DFT results

ordered Ga0.8Al0.2P0.6As0.4 (#160), +1.5% biaxial strain in the (10-10) plane by DFT-PBEsol -> E_strain 4.768 meV per atom, average in-plane stress (tensile positive) 2.362 GPa
Sr2Pd2Ga3 (C2/m) by DFT-r2SCAN -> 44 component of the elastic stiffness tensor in Voigt notation 51.4 GPa, 55 component of the elastic stiffness tensor in Voigt notation 29.8 GPa, 66 component of the elastic stiffness tensor in Voigt notation 19.3 GPa, 15 component of the elastic stiffness tensor in Voigt notation -8.9 GPa, 25 component of the elastic stiffness tensor in Voigt notation 1.1 GPa, 35 component of the elastic stiffness tensor in Voigt notation 24.3 GPa
orthorhombic LaYO3 (Pnma) by DFT-r2SCAN -> mass density 6.00 g/cm³, energy above the convex hull of competing phases 16 meV per atom, cohesion energy 7.08 eV/atom
orthorhombic ScAlN2 (010) [wurtzite (10-10)] on a cubic SrTe (100) substrate by r2SCAN+rVV10 with HSE06 band edges -> valence-band offset (ScAlN2 minus SrTe) -0.41 eV, conduction-band offset (ScAlN2 minus SrTe) 1.60 eV
monolayer SnSe2 on graphite by r2SCAN+rVV10 -> work of separation without relaxation 0.285 J/m², interfacial separation d_int 3.48 Å, contact work function 4.47 eV, vacuum level shift on adding the 2D layer 0.782 eV
IrSb2 (P21/c), at 300 K by DFT-r2SCAN -> cubic anharmonic force as a percentage of the harmonic force at classical thermal displacements 13, 100 × τ_4ph⁻¹/τ_total⁻¹ for heat-carrying modes 4, percentage contribution of tunneling to thermal conductivity 0.00
Cu3SnP7 (P21/m) by DFT-HSE06 -> calculated bandgap energy 1.15 eV
Fe6ZrGe6 (#191) by DFT-r2SCAN (remark: metallic, and in good metals electrons carry most of the heat) -> κe at 300 K (Wiedemann–Franz, PBEsol) 5.6 W/m·K, ratio of bulk modulus to shear modulus 1.61, longitudinal sound velocity 5.77 km s⁻¹, speed of sound (transverse waves) 3.36 km s⁻¹, Debye sound velocity vD 3.73 km s⁻¹, Debye temperature (ΘD) 462 K, minimum lattice thermal conductivity 1.2 W/m·K
NbCu3O4 (#121) by DFT-r2SCAN -> reflectivity for light of wavelength 450 nm 41 %, reflectivity for light of wavelength 550 nm 34 %, reflectivity for light of wavelength 633 nm 29 %, reflectivity for light of wavelength 650 nm 28 %
RhScGe (#62) by DFT-r2SCAN -> D(EF) 0.34 per eV per atom
C15H12O4 (#4) by DFT-HSE06 -> calculated bandgap energy 2.78 eV
C13H14Cl2N2Zn (#11) by r2SCAN+rVV10 -> 2p orbital population per C atom (occupied states) 2.9, carbon 2p band centre (filled states only, valence band top at zero) -4.10 eV, 3p orbital population per Cl atom (occupied states) 5.7, chlorine 3p band centre (filled states only, valence band top at zero) -0.55 eV
AmCsI3 (#63) by r2SCAN+rVV10 -> shortest Am–I bond length 3.19 Å, shortest Cs–I bond length 3.83 Å
MnCl2 (manganese(II) chloride) (#164) by r2SCAN+U+rVV10 -> net magnetization 0.00 μ_B/atom
BiCu3 (#164) by r2SCAN+rVV10 -> lightness (L*) 85, CIE a* 3, yellowness (b*) 11, CIE 1976 a,b chroma 11
Pt2SnO6 (#12), +4.5% shear strain between [001] and [010] by rev-vdW-DF2 -> directionally averaged hole effective mass (harmonic mean) 2.077 m0, E_strain 4.525 meV per atom, stress in shear 2.578 GPa